Calculated properties

r2SCAN+rVV10 run on AuTeY₂ (Cmcm) finished: total spin moment = 0.00 μB/formula unit
DFT-r2SCAN run on Co₃NbTi₂ (Imma) finished: net moment = 3.79 μB/formula unit
DFT-r2SCAN run on FeHfF6 (R-3m) (remark: another spin order may be lower) finished: net moment per formula unit = 4.0 μB
DFT-r2SCAN run on KSbZn (P6₃/mmc) finished: net moment = 0.00 μB/formula unit
r2SCAN+rVV10 run on Ba₂Bi₃ (Immm) finished: net magnetic moment = 0.00 μB per formula unit
r2SCAN+rVV10 run on BaCuSb (P6₃/mmc) finished: net magnetic moment = 0.00 μB per formula unit
DFT (LDA) run on Br₆CdMn₂ (P3̄1m) (remark: other calculations of this phase find no net moment) finished: magnetic moment per formula unit = 10.00 μB
r2SCAN+U run on Co3Fe6Ga3O16 (R3m) finished: total magnetic moment per formula unit = 0.00 μB
PBEsol+SOC run on SrMoF6 (P312) finished: total magnetic moment = 1.99 μB per formula unit
DFT-r2SCAN run on B₂CeOs₂Rh (Cmmm) finished: total spin moment = 0.47 μB/formula unit
PBEsol+SOC run on Al₄AuGdGe₂ (R3̄m) finished: magnetic moment = 6.96 μB/formula unit
DFT-r2SCAN run on L11 NiCu (R-3m) (remark: the magnetic order is undecided) finished: total magnetic moment per formula unit = 0.00 μB
DFT-PBEsol run on Mn₃MoZn₄ (P4/mmm) (remark: another spin order may be lower) finished: magnetic moment = 9.27 μB/formula unit
DFT-r2SCAN run on Ca₂Na₃O₆Ta (Fddd) finished: total spin moment per formula unit = 0.00 μB
rev-vdW-DF2 run on BaPtSrZn (R3m) finished: magnetic moment = 0.00 μB/formula unit
DFT-r2SCAN run on orthorhombic-I hafnia (Pbca) finished: total magnetic moment = 0.00 μB/formula unit
LAK run on FeNi₆Pt (P4/mmm) finished: total magnetic moment per formula unit = 8.06 μB
DFT-PBEsol run on Mn₃Pd₅ (P2/m) finished: magnetic moment = 0.00 μB per formula unit
DFT-r2SCAN run on BiNi₂Te (P4mm) finished: total magnetic moment = 0.00 μB/formula unit
DFT-r2SCAN run on B₂CoFe₄Si (I4/mcm) finished: net moment = 10.13 μB/formula unit
DFT-PBEsol run on iron monoantimonide (FeSb) (P6₃/mmc) (remark: other calculations of this phase find no net moment) finished: total magnetic moment = 1.14 μB per formula unit
DFT-r2SCAN run on Ga₂Ni₃Si (P6/mmm) finished: total magnetic moment = 0.00 μB/formula unit
DFT-r2SCAN run on Sr2Sb2O7 (Imma) finished: total spin moment = 0.00 μB/formula unit
r2SCAN+rVV10 run on ZrP (Fm-3m) finished: magnetic moment = 0.00 μB/formula unit
DFT-r2SCAN run on GdFeO3-type bismuth nickelate finished: magnetic moment = 1.0 μB per formula unit
r2SCAN+rVV10 run on Ag₂Pa (R3̄m) finished: magnetic moment = 0.00 μB per formula unit
r2SCAN+rVV10 run on AgPbSbTe3 (P3m1) finished: net magnetic moment = 0.00 μB/formula unit
DFT-r2SCAN run on B₂Co₅Sc₂Ti (P4/mbm) finished: total magnetic moment = 0.24 μB per formula unit
DFT-r2SCAN run on Co₃Fe (I4/mmm) finished: magnetic moment = 8.14 μB per formula unit
r2SCAN+U run on NiO₈Zn₇ (R3m) finished: net magnetic moment per f.u. = 0.00 μB
DFT-r2SCAN run on AuNTaTi (P3̄m1) finished: magnetic moment = 0.00 μB per formula unit
DFT-r2SCAN run on B₂BeMgO₇Si (R3) finished: total magnetic moment = 0.00 μB/formula unit